the Ni-Cd-Ga-Bi compound Ni4CdGa3Bi (P4/nmm, no. 129) was studied in DFT (PBEsol), where its net moment equals 0.00 μB/formula unit.
Within DFT-LDA, the Cu-Co-Ni compound Cu3Co4Ni5 (Pmm2, no. 25) (remark: another spin order may be lower) is found to have a net moment of 9.03 μB/formula unit.